DFT results

2H-CuO₂Y [P6₃/mmc, No. 194], Sb at the Cu position, site fraction 1/8
functional: DFT-PBEsol
substitution energy E_sub: 1.48 eV

monoclinic AgAl₅Cu₂ [Cm, No. 8], Ga at the Al position (next to 3 Ag, 5 Al and 5 Cu), site fraction 1/15
functional: DFT-r2SCAN
substitution energy E_sub: 0.27 eV